crystal & symmetry & lab value & method & remark & result \\
\hline
CsTcH2F8 & P-1 & - & DFT-r2SCAN & - & energy above the convex hull 0.0 meV/atom; E$_{coh}$ per atom 3.85 eV atom⁻¹; ρ 3.44 g/cc \\
Ta$_2$FeAl$_3$ & P6$_3$/mmc & - & DFT-r2SCAN & - & ε′(633 nm) 5.4; optical dielectric constant (imaginary part, 633 nm) 22 \\
CsHTe & Amm2 & - & r2SCAN+rVV10 & - & energy separation between the two highest valence bands 0.03 eV \\
CsRbV$_2$N$_4$ & F$\bar{4}$3m & - & SevenNet-0 (machine-learned potential) & - & elastic-constant Debye temperature T$_D$ 337.9 K \\
CdBr2 & R-3m & - & r2SCAN+rVV10 & - & incompressibility 21 GPa \\
ScHf5N6 & C2/m & - & DFT-r2SCAN & - & average volume per atom 11.5 A^3/atom \\
K$_2$NaMnO$_4$ & Fddd & - & r2SCAN+U & - & magnetic moment 0.00 μB/atom \\
Sr2MgAsP & Cmc21 & - & r2SCAN+rVV10 & - & average volume per atom 27.5 A^3/atom \\
Ca$_2$MgPd$_3$Ge$_4$ & P$\bar{4}$m2 & - & DFT-r2SCAN & - & Pd–Ge nearest-neighbor distance 2.47 angstrom; Mg–Ge nearest-neighbor distance 2.64 angstrom; Ca–Ge nearest-neighbor distance 3.21 angstrom \\
orthoferrite YbFeO$_3$ & - & saturation moment per atom = 0.009 μB (orthoferrite, in a saturating field, weak ferromagnetic moment of canted antiferromagnet) & DFT-HSE06 & in its own antiferromagnetic order & magnetic moment 0.00 μB/atom \\
MgTeO$_4$ & Pbcn & - & DFT-r2SCAN & - & Bader volume averaged over Mg sites 4.9 Å^3; Bader volume averaged over Te sites 8.6 Å^3; Bader volume averaged over O sites 13.7 Å^3 \\
NaTa6C6F2 & P-4m2 & - & DFT-r2SCAN & - & negative of the reaction energy with solid Cu 0.00 eV per Cu atom; mass of Cu taken up in step 1 relative to initial sample mass 0.0 % \\